Computed values

compound, symmetry, case, functional, defect formation energy at the valence band maximum (q = +1) [eV], defect formation energy at the valence band maximum (q = 0) [eV], defect formation energy at the valence band maximum (q = -1) [eV]
TlNdS2, "R-3m, #166", "Mg on the Nd site, under the most favorable growth conditions for the defect", r2SCAN+rVV10 with HSE06 band edges, 1.64, 1.03, 1.04